First-principles data

r2SCAN with HSE06 band edges predicts that a Tm substitutional on Ag in Ag2 O3 (space group Fdd2) has a number of unpaired spins in the +2 charge state (4f electrons not counted) of 0.00, a number of unpaired spins in the +1 charge state (4f electrons not counted) of 1 and a number of unpaired spins in the 0 charge state (4f electrons not counted) of 0.00.
r2SCAN meta-GGA gives GdSn3 (space group Pm-3m) a Gd 5d electron count per atom (filled states) of 2.3, an occupied Gd 5d band center relative to the Fermi level of -3.06 eV, a Gd 4f electron count per atom (filled states) of 7.1, an occupied Gd 4f band center relative to the Fermi level of -5.90 eV, a Sn 5s electron count per atom (filled states) of 1.5 and an occupied Sn 5s band center relative to the Fermi level of -7.18 eV.
r2SCAN with HSE06 band edges predicts that Sc on Zr's site in orthorhombic-I ZrO2 (space group Pbca) has a (1+/1−) defect level above the top of the valence band of 1.01 eV and a (1+/1−) defect level below the bottom of the conduction band of 4.37 eV.
r2SCAN meta-GGA predicts that Ag1 Al4 Au5 (space group Immm) has an ε2^inter(0.5 eV) of 124, an ε2^inter(0.75 eV) of 57, an ε2^inter(1 eV) of 36, an ε2^inter(1.25 eV) of 29, an ε2^inter(1.5 eV) of 25 and an ε2^inter(2 eV) of 24.
DFT (PBEsol) predicts that a (010)-oriented Ag1 In1 Te3 Zn1 surface (space group Cm) (film thickness 8.9 Å) has a VBM depth below vacuum of 5.07 eV.
r2SCAN meta-GGA predicts that Yb2Sn (space group P63/mmc) has a free-carrier plasma energy without interband screening of 1.68 eV, a first (lowest) plasmon energy of 12.38 eV, a percentage of solar radiation absorbed by an opaque slab of 49 %, a daylight transmittance of a 10 nm film of 21 %, a spectral width of the indefinite-permittivity range of 0.00 eV and an average interband ε₂ between 800 and 2500 nm of 27.
r2SCAN with HSE06 band edges gives an Er substitutional on Cu in sinnerite (Cu₆As₄S₉) (at (0.85, 0.94, 0.61), Wyckoff 1a) (remark: further charges may be stable; 4f levels left out) a (2+/0) defect level above the top of the valence band of 0.35 eV and a (2+/0) defect level below the bottom of the conduction band of 0.76 eV.
r2SCAN meta-GGA gives PrMg2 (space group Fd-3m) a L* (CIELAB colour) of 78, a color coordinate a* of 0.00, a color parameter b* of -2 and a chroma (C*ab) of 2.
r2SCAN meta-GGA predicts that Ge2 Si1 Ti6 (space group P6̄2m) has a wavelength at the reflectance minimum of 480 nm and a minimum reflectance of the dip of 42 %.
r2SCAN with HSE06 band edges predicts that Si vacancy in PtSi3As2 (space group P1) (site 1a at 0.19 0.75 0.84, in the growth that favours it most) (remark: further charges may be stable) has a formation energy ΔEf with the Fermi level at the center of the bandgap of 1.93 eV.
r2SCAN meta-GGA gives ZrNbGe2O8 (space group Immm) (at 5 GPa) a softest optical mode frequency at q = 0 (negative if unstable) of 132.0 cm-1.
r2SCAN meta-GGA predicts that Ca1 Ga3 Pt1 (space group Cmcm) has a distance between the nearest platinum and gallium atoms of 2.43 Å and a distance between the nearest calcium and gallium atoms of 3.13 Å.
r2SCAN+rVV10 gives Ca1 La2 Sr1 Te4 (space group P2/m) a La 5d electron count per atom (filled states) of 2.2, a La 4f electron count per atom (filled states) of 0.2, an occupied La 4f band center relative to the Fermi level of -2.43 eV, a Te 5s electron count per atom (filled states) of 1.7, an occupied Te 5s band center relative to the Fermi level of -12.18 eV and a Te 5p electron count per atom (filled states) of 4.8.
r2SCAN+U gives NiVF6 (space group P-1) a largest sphere-integrated spin magnetic moment of 1.75 μ_B.
HSE06 + SOC gives electron carriers in Ba2 S1 Se3 Si1 (space group P2₁/m) a Seebeck coefficient S at T = 900 K and doping concentration 1e+18 cm⁻³ of -671 uV/K, a Seebeck coefficient S at T = 900 K and doping concentration 1e+19 cm⁻³ of -474 uV/K, a Seebeck coefficient S at T = 900 K and doping concentration 1e+20 cm⁻³ of -280 uV/K and a Seebeck coefficient S at T = 900 K and doping concentration 1e+21 cm⁻³ of -120 uV/K.
r2SCAN+rVV10 predicts that Pa1 Rb4 Se8 Y3 (space group R3̄m) has a total magnetic moment per atom of 0.11 Bohr magnetons per atom.
HSE06 hybrid DFT gives a Sn substitutional on Al in a-Al₂O₃ (averaged over sites) (remark: this method failed its lab check; a learned potential made the glass) a (1+/0) defect level above the top of the valence band of 3.47 eV, a (1+/0) defect level below the bottom of the conduction band of 2.00 eV, a (0/1−) defect level above the top of the valence band of 3.02 eV, a (0/1−) defect level below the bottom of the conduction band of 2.44 eV, a (1+/1−) defect level above the top of the valence band of 3.24 eV and a (1+/1−) defect level below the bottom of the conduction band of 2.22 eV.
PBEsol + SOC predicts that Ti2SbP (space group P63/mmc) has a plasma frequency ωp of 2.1 eV, an rms Fermi velocity √⟨v_F²⟩ of 0.32 ×10⁶ m/s, an Allen–Dynes logarithmically averaged phonon energy of 25 meV, an Allen–Dynes root-mean-square phonon frequency ω2 of 31 meV, an Eliashberg function moment 2∫ω α²F(ω) dω of 120 meV² and an energy below which phonons contribute 50% of the EPC constant λ of 29 meV.
r2SCAN meta-GGA gives La4Ni2Pd5 (space group P2/m) a Pd 4d electron count per atom (filled states) of 9.3 and an occupied Pd 4d band center relative to the Fermi level of -3.13 eV.
HSE06 hybrid DFT gives C5H5NCl2 (space group P21/m) a calculated band gap of 3.99 eV.
In experiments on GaO(OH) (α, Pnma), the optical gap is 5.27 eV (direct allowed transition, sol-gel dip-coated film on quartz, UV-VIS absorption). HSE06 hybrid DFT gives β-GaO(OH) a calculated smallest direct gap of 5.16 eV.
r2SCAN+rVV10 gives C₁₂H₈Hg₂I₄N₆ (space group P1̄) an elastic stiffness C11 of 19.0 GPa, an elastic stiffness C12 of 6.9 GPa, an elastic stiffness C13 of 10.2 GPa, an elastic stiffness C22 of 27.5 GPa, an elastic stiffness C23 of 4.2 GPa and an elastic stiffness C33 of 18.4 GPa.
r2SCAN + SOC gives Cu1 Ni1 (space group P6̄m2) a Ni orbital moment for magnetization along the c axis of 0.046 μ_B and a Ni orbital moment for magnetization along the a axis of 0.036 μ_B.
r2SCAN meta-GGA predicts that Cu3 Rh1 Y2 (space group Fmmm) has an electronic DOS at the Fermi energy of 0.58 per eV per atom.